## monoclinic SnSiO4 [P2]
MACE-MPA-0 (machine-learned potential) results
volume of the unit cell: 266.3 Å³
number of formula units Z: 3

## monoclinic HfVO4 [C2/m]
hybrid DFT (HSE06) results
volume of the unit cell: 310.6 Å³
number of formula units Z: 4

## Sr5Se2S2Te [Cm]
BEEF-vdW results
volume of the unit cell: 636.7 Å³
number of atoms in the cell: 20
volume per atom: 31.84 Å³

## AuAg3 [R-3m]
DFT (PBEsol) results
volume of the unit cell (hexagonal axes): 200.5 Å³
number of formula units Z: 3
volume per atom: 16.70 Å³

## monoclinic C12H10S2 [P21/c]
r²SCAN+D3(BJ) results
volume of the unit cell: 528.3 Å³
number of formula units Z: 2

## cubic Cs2CdTcCl6 [Fm-3m]
r²SCAN+rVV10 results
volume of the unit cell: 1144 Å³
number of formula units Z: 4

## tetragonal Mn3Pt2Si [I-42d]
DFT (PBE) results
volume of the unit cell (Z = 8): 727.2 Å³

## orthorhombic Mn (manganese) [Cmcm]
MEAM (force field) results
volume of the unit cell: 200.3 Å³
number of atoms in the cell: 16

## tetragonal CrPt6Pb [P4/mmm]
SevenNet-l3i5 (machine-learned potential) results
volume of the unit cell: 131.2 Å³
number of formula units Z: 1

## tetragonal Ga3Al4P7 [I-4m2]
LC-ωPBE results
volume of the unit cell: 554.0 Å³
number of atoms in the cell: 28
volume per atom: 19.79 Å³

## rhombohedral MgVN2 [R-3m]
hybrid DFT (HSE06) results
volume of the unit cell (hexagonal axes): 107.4 Å³
number of formula units Z: 3

## trigonal K3TlMn2Br8 [P-3m1]
r²SCAN+U+rVV10 results
volume of the unit cell: 516.3 Å³
number of atoms in the cell: 14
volume per atom: 36.88 Å³

## half-Heusler MnPtSn [F-43m]
r²SCAN+rVV10 results
volume of the unit cell (Z = 4): 236.0 Å³
volume per atom: 19.67 Å³

## orthorhombic PtAu14In [Amm2]
DFT (r2SCAN) results
volume of the unit cell (32 atoms): 561.9 Å³

## rock-salt lanthanum phosphide
HSEsol results
volume of the unit cell (Z = 4): 217.1 Å³

## monoclinic Bi2SSeTe [P21/m]
vdW-DF2 results
volume of the unit cell (Z = 2): 347.0 Å³
volume per atom: 34.70 Å³